DFT results

Formula; Symmetry; System; Functional; Remark; Result
Fe3PtNi2; P3m1; lattice fixed to that of Ru3PtNi2; HISS; -; "electronic density of states near the Fermi level (within about 0.2 eV) 0.334 states/eV per atom; spin polarization near the Fermi level -28.22 %; highest spin moment of any atom 3.296 μ_B"
Ba5Cr5O14; C2/m; -; r2SCAN+U; -; "formation energy relative to the convex hull 0.0 meV/atom; D_calc 5.71 g cm⁻³"
Ba2Sc2O5; P4/mmm; -; DFT-r2SCAN; -; "vibrational contribution to the free energy at 50 K 52 meV/atom; vibrational contribution to the free energy at 100 K 49 meV/atom; vibrational contribution to the free energy at 200 K 36 meV/atom; vibrational contribution to the free energy at 298 K 14 meV/atom; vibrational contribution to the free energy at 600 K -91 meV/atom; vibrational contribution to the free energy at 1000 K -288 meV/atom"
Y0.125Al1.875O3; R-3c; random substitutional alloy; DFT-HSE06; -; calculated electronic band gap Eg with SOC included 7.48 eV
MgCdTe2; Amm2; -; r2SCAN+rVV10; -; "calculated lowest direct bandgap 1.87 eV; calculated electronic band gap Eg with SOC included 1.65 eV"
Li3Ni4Ge2; P-3m1; -; DFT-r2SCAN; -; E_form -0.3 eV/atom
Ca2MnIr4Ga3; P-4m2; -; DFT-r2SCAN; -; "Vzz(Ca) -0.11 ×10²¹ V/m²; electric field gradient asymmetry η at the calcium nucleus 0.78; modulus of the calcium nuclear quadrupole coupling e²Qq/h 0.106 MHz; max. NQR freq. (Ca) 0.021 MHz; electric field gradient asymmetry η at the manganese nucleus 0.00"
AlGeBr5; Cc; -; r2SCAN+rVV10; -; "formation energy relative to the convex hull 51 meV/atom; atomisation energy per atom 3.08 eV/atom; D_calc 3.57 g cm⁻³"
LaC8; P6/mmm; -; DFT-r2SCAN; -; volume per atom 11 Å³/atom
MnCrTa2N2; P4mm; double counting: following, bands: pbesol, kelvin: 600; PBEsol+DMFT at 600 K; -; DMFT magnetic-ion character of the band-edge states (lesser of the two edge values, 0 if there is no gap or a broad band defines it) 0.00 %
MgHfPd6; P4/mmm; -; DFT-r2SCAN; metallic, and in good metals electrons carry most of the heat; "K/μ 2.70; longitudinal wave speed cL 4.63 km/s; transverse elastic wave velocity vt 2.31 km/s; average sound velocity 2.59 km/s; Debye temperature 309 K; minimum lattice thermal conductivity 0.83 W/m·K"
Al2VF9; P-3m1; -; r2SCAN+U and HSE06; -; highest polar LO phonon frequency 786 cm^-1